r2SCAN+rVV10 shifted to the HSE06 gap predicts that PuScKCl₆ (P3̄1c, #163) has an ordinary-ray index of refraction at a wavelength of 589 nm of 0.07 and a nc(589 nm) of 1.78. r2SCAN+rVV10 shifted to the HSE06 gap predicts that GdCsTeSe (P6₃mc, #186) has an ordinary-ray index of refraction at a wavelength of 589 nm of 2.77 and a nc(589 nm) of 2.55. r2SCAN shifted to the HSE06 gap gives Ag₂LiAsO₄ (I4̄, #82) an ordinary-ray index of refraction at a wavelength of 589 nm of 1.98 and a nc(589 nm) of 1.95. r2SCAN shifted to the HSE06 gap predicts that thallous chlorate (TlClO₃) (R3m, #160) has an ordinary-ray index of refraction at a wavelength of 589 nm of 1.96 and a nc(589 nm) of 1.80. r2SCAN+rVV10 shifted to the HSE06 gap predicts that ThBa₃S₇ (Imm2, #44) has an index of refraction for a-polarized light (589 nm) of 2.37, a refractive index n along [010] at λ = 589 nm of 2.38 and a nc(589 nm) of 2.29. r2SCAN+U shifted to the HSE06 gap gives SnNiCdO₄ (Imma, #74) an index of refraction for a-polarized light (589 nm) of 2.03, a refractive index n along [010] at λ = 589 nm of 2.08 and a nc(589 nm) of 2.06. r2SCAN shifted to the HSE06 gap gives sternbergite (Fe₂AgS₃) an index of refraction for a-polarized light (589 nm) of 3.41, a refractive index n along [010] at λ = 589 nm of 3.33 and a nc(589 nm) of 3.03. r2SCAN+rVV10 shifted to the HSE06 gap gives Ag₂Ba₂S₃ (C2/m, #12) a refractive index for 589 nm light polarised at an angle of 8° to the a-axis of 2.64, a refractive index n along [010] at λ = 589 nm of 2.67 and a refractive index at 589 nm nearly normal to the ab plane of 2.72.